First-principles data

formula	space group	method	result
PdF3	#62	DFT (r2SCAN)	average Bader charge of Pd 1.67 e; average Bader charge of F -0.56 e
C13H14N2O3	#4	r2SCAN+rVV10	average Bader charge of C 0.34 e; average Bader charge of H 0.07 e; average Bader charge of O -1.21 e; average Bader charge of N -0.86 e
C36H34N2	#2	r2SCAN+rVV10	average Bader charge of C 0.04 e; average Bader charge of H 0.03 e; average Bader charge of N -1.35 e
TaNb3Mn8	#1	DFT (r2SCAN)	average Bader charge of Ta 0.55 e; average Bader charge of Nb 0.67 e; average Bader charge of Mn -0.32 e
FeP4	#14	DFT (r2SCAN)	average Bader charge of Fe 0.43 e; average Bader charge of P -0.11 e
Rb2YPuS4	P2/m	r2SCAN+rVV10	average Bader charge of Rb 0.80 e; average Bader charge of Y 2.04 e; average Bader charge of Pu 1.83 e; average Bader charge of S -1.37 e
LaCoSn2Bi	#123	r2SCAN+rVV10	average Bader charge of La 1.35 e; average Bader charge of Co -0.63 e; average Bader charge of Sn 0.07 e; average Bader charge of Bi -0.86 e
Sn4GeS5	I4	DFT (r2SCAN)	average Bader charge of Sn 1.05 e; average Bader charge of Ge 0.86 e; average Bader charge of S -1.01 e
GeI3Br	#31	r2SCAN+rVV10	average Bader charge of Ge 1.10 e; average Bader charge of I -0.23 e; average Bader charge of Br -0.41 e
AgBiF4	#141	DFT (r2SCAN)	average Bader charge of Ag 0.82 e; average Bader charge of Bi 2.27 e; average Bader charge of F -0.77 e
C30H32N2O2S2Si2	#2	r2SCAN+rVV10	average Bader charge of N -1.26 e; average Bader charge of Si 2.96 e; average Bader charge of C -0.10 e; average Bader charge of O -1.16 e; average Bader charge of S 0.32 e
Cu3Ga7	#229	DFT (r2SCAN)	average Bader charge of Cu -0.42 e; average Bader charge of Ga 0.18 e
MgAu4Al	#12	DFT (r2SCAN)	average Bader charge of Mg 1.65 e; average Bader charge of Au -0.91 e; average Bader charge of Al 1.99 e
Mg3VO4	#221	r2SCAN+U	average Bader charge of Mg 1.75 e; average Bader charge of V 1.46 e; average Bader charge of O -1.67 e
Sc3MnRu4	#123	DFT (r2SCAN)	average Bader charge of Sc 1.48 e; average Bader charge of Mn 0.65 e; average Bader charge of Ru -1.27 e
In2Se	#164	r2SCAN+rVV10	average Bader charge of In 0.47 e; average Bader charge of Se -0.94 e